## monoclinic SbNSe (space group P2₁/c)
PBEsol+D3 results
remark: doubtful: the cell isn't fully relaxed
conventional cell volume (Z = 4): 333.4 Å³

## cubic LaSm (space group Pm3̄m)
DFT-PBEsol results
unit cell volume (Z = 1): 67.57 Å³
volume per atom: 33.78 Å³

## monoclinic ordered SnGe₀.₅Si₁.₅C (space group Pm)
DFT-r2SCAN results
unit cell volume (8 atoms): 147.8 Å³

## rhombohedral BiSnInPd₃ (space group R3)
MACE-MPA-0 (machine-learned potential) results
unit cell volume (hexagonal axes, Z = 3): 379.2 Å³
volume per atom: 21.06 Å³

## hexagonal Cu₃Pt₂Na (space group P6/mmm)
DFT-r2SCAN results
volume of the unit cell: 92.22 Å³
number of formula units Z: 1

## Cu2HgSnS3Se (space group Cm)
DFT-PBEsol results
volume of the conventional unit cell: 346.6 Å³
number of formula units Z: 2

## tetragonal ordered K₀.₅Na₁.₅PtH₂ (space group P4̄m2)
DFT (LDA) results
conventional cell volume: 170.3 Å³
number of atoms in the cell: 10
volume per atom: 17.03 Å³

## orthorhombic SnF₂ (tin difluoride) (space group Pbcn)
DFT-r2SCAN results
unit cell volume: 209.8 Å³
number of formula units Z: 4

## L10 titanium monoaluminide
DFT-PBE results
volume of the unit cell: 32.48 Å³
number of formula units Z: 1

## tetragonal ZnCuPd₂ (space group I4̄m2)
DFT-r2SCAN results
unit cell volume (8 atoms): 109.8 Å³
volume per atom: 13.72 Å³

## trigonal In₄AuTe₂ (space group P3̄m1)
r2SCAN+rVV10 results
unit cell volume: 198.3 Å³
number of atoms in the cell: 7
volume per atom: 28.33 Å³

## Ge2ZrSiO6 (space group Pmm2)
DFT-r2SCAN results
cell volume: 123.3 Å³
number of atoms in the cell: 10

## BaMg2As2 (space group C2/m)
DFT-PBEsol results
cell volume V (Z = 2): 264.2 Å³

## orthorhombic ZrCuRbSe₃ (space group Cmcm)
r2SCAN+D4 results
conventional cell volume: 603.8 Å³
number of formula units Z: 4

## monoclinic Ti₂WRuO₈ (space group Cm)
DFT-r2SCAN results
unit cell volume (Z = 2): 291.0 Å³
volume per atom: 12.12 Å³

## rock-salt PbTe (space group Fm-3m)
DFT-PBEsol results
volume of the conventional unit cell (Z = 4): 278.6 Å³